ZrRh [#63] | hybrid DFT (HSE06) | cell volume (Z = 4): 142.2 Å³ | volume per atom: 17.77 Å³
calcium indate [#62] | DFT (r2SCAN) | cell volume: 352.0 Å³ | number of formula units Z: 4